MACE-MPA-0 (machine-learned potential) run on rhombohedral Pd6Te3Se (space group R3) finished: volume of the conventional unit cell (hexagonal axes) = 635.4 Å³, number of formula units Z = 3
HSE03 run on trigonal Ni2Ga2Sn (space group P-3m1) finished: volume of the conventional unit cell = 76.23 Å³, number of atoms in the cell = 5
SevenNet-l3i5 (machine-learned potential) run on NdScSb (space group I4/mmm) finished: volume of the conventional unit cell (Z = 4) = 331.6 Å³
r²SCAN run on tetragonal Sc5Cu4In (space group P4/mmm) finished: volume of the conventional unit cell = 180.4 Å³, number of atoms in the cell = 10, volume per atom = 18.04 Å³
GGA-PBE run on fcc Ir (space group Fm-3m) finished: volume of the conventional unit cell = 58.06 Å³, number of atoms in the cell = 4
r²SCAN run on tetragonal LaTeCl (space group P4/nmm) finished: volume of the conventional unit cell (6 atoms) = 173.0 Å³
DFT-LDA run on rhombohedral WRu3C4 (space group R3m) (remark: doubtful: it relaxed to a cell whose proportions differ from the given one's by over 8%) finished: volume of the conventional unit cell (hexagonal axes, 24 atoms) = 268.2 Å³, volume per atom = 11.17 Å³
r²SCAN run on hexagonal Y6AlSb2 (space group P-62m) finished: volume of the conventional unit cell (9 atoms) = 256.6 Å³